Simulation summary

rhombohedral Ba$_3$Bi$_2$O$_8$ in R-3m
functional: DFT (r2SCAN)
volume of the conventional unit cell (hexagonal axes, Z = 3): 724.6 Å³
volume per atom: 18.58 Å³

orthorhombic ordered Fe$_2$As$_{0.5}$P$_{0.5}$ in Imma
functional: hybrid DFT (HSE06)
remark: not the ground state; doubtful: the cell isn't fully relaxed
volume of the conventional unit cell (24 atoms): 328.4 Å³

tetragonal AlNbO$_4$ in I4$_1$md
functional: DFT (r2SCAN)
volume of the conventional unit cell (Z = 4): 247.5 Å³
volume per atom: 10.31 Å³

tetragonal AgPd$_5$InSb in I4mm
functional: MS-PBEl
volume of the conventional unit cell: 264.0 Å³
number of formula units Z: 2

Sc$_2$SnC MAX phase
functional: DFT (r2SCAN)
volume of the conventional unit cell: 145.9 Å³
number of atoms in the cell: 8
volume per atom: 18.24 Å³

TbPo in Fm-3m
functional: DFT (r2SCAN)
volume of the conventional unit cell (8 atoms): 253.8 Å³
volume per atom: 31.73 Å³

trigonal ordered InAs$_{0.5}$Sb$_{0.5}$ in P3m1
functional: AM05
volume of the conventional unit cell: 126.6 Å³
number of atoms in the cell: 4

RbC8 in P6/mmm
functional: PET-MAD-S 1.6 (machine-learned potential)
volume of the conventional unit cell: 120.2 Å³
number of formula units Z: 1

RuAl2 in P4/mmm
functional: r²SCAN-L
volume of the conventional unit cell (Z = 1): 50.19 Å³
volume per atom: 16.73 Å³

monoclinic CsAgCl$_2$ in C2/c
functional: r²SCAN+rVV10
volume of the conventional unit cell (16 atoms): 491.7 Å³

rock-salt SnSe in Fm-3m
functional: rVV10
volume of the conventional unit cell (8 atoms): 228.4 Å³
volume per atom: 28.55 Å³

beta′-MoO3 in P21/c
functional: PET-OMAD-S (machine-learned potential)
volume of the conventional unit cell: 432.3 Å³
number of formula units Z: 8

tetragonal HgSb$_2$ in I4$_1$/amd
functional: DFT (PBEsol)
volume of the conventional unit cell (Z = 4): 312.9 Å³

trigonal Ga$_2$GeTe$_2$ in P-3m1
functional: r²SCAN+rVV10
volume of the conventional unit cell (Z = 4): 575.6 Å³

cubic SrPd$_4$Ag in F-43m
functional: r²SCAN+SOC
volume of the conventional unit cell (24 atoms): 442.3 Å³

rhombohedral ScGeBiTe$_4$ in R3m
functional: DFT-LDA
volume of the conventional unit cell (hexagonal axes, Z = 3): 615.9 Å³

delafossite CuScO$_2$ in R-3m
functional: DFT (r2SCAN)
volume of the conventional unit cell (hexagonal axes, 12 atoms): 152.5 Å³

cubic NbAg$_3$ in Fm-3m
functional: WC
volume of the conventional unit cell (Z = 4): 270.2 Å³

rhombohedral La$_2$CdPtO$_6$ in R-3
functional: DFT (r2SCAN)
volume of the conventional unit cell (hexagonal axes): 413.3 Å³
number of formula units Z: 3
volume per atom: 13.78 Å³

cubic Cr$_6$GaGe in Pm-3
functional: DFT (PBEsol)
volume of the conventional unit cell (8 atoms): 93.55 Å³
volume per atom: 11.69 Å³

monoclinic La$_4$PtS$_7$ in C2/m
functional: DFT (r2SCAN)
volume of the conventional unit cell (Z = 2): 599.0 Å³
volume per atom: 24.96 Å³

tetragonal CsMg$_4$SbAs$_2$ in P4/mmm
functional: DFT-LDA
volume of the conventional unit cell: 215.6 Å³
number of atoms in the cell: 8

tetragonal ordered In$_{0.5}$Ga$_{1.5}$TlP$_3$ in P-4m2
functional: DFT (PBEsol)
volume of the conventional unit cell (12 atoms): 277.1 Å³

orthorhombic IrCr$_2$SbO$_8$ in Cmmm
functional: DFT (PBEsol)
volume of the conventional unit cell: 248.5 Å³
number of formula units Z: 2